Calculated properties

Si, Al_Si–In_Si center by r2SCAN meta-GGA → lowest energy found relative to the nearest-neighbour configuration for defects 3.85 Å apart in charge state -2 -0.39 eV, lowest energy found relative to the nearest-neighbour configuration for defects 4.52 Å apart in charge state -2 -0.49 eV, lowest energy found relative to the nearest-neighbour configuration for defects 5.45 Å apart in charge state -2 -0.50 eV
cubic BN, S_N–Si_B center by r2SCAN meta-GGA → lowest energy found relative to the nearest-neighbour configuration for defects 2.99 Å apart in charge state +2 -1.53 eV
HfSiO4 (space group I41/amd, tetragonal), B_Si–Y_Hf center by r2SCAN meta-GGA → lowest energy found relative to the nearest-neighbour configuration for defects 4.65 Å apart in charge state -2 0.00 eV
ZnSe, Li_Zn–V_Zn center by r2SCAN meta-GGA (remark: Li_Zn–v_Zn can rearrange into a lower defect) → lowest energy found relative to the nearest-neighbour configuration for defects 5.67 Å apart in charge state -3 -0.30 eV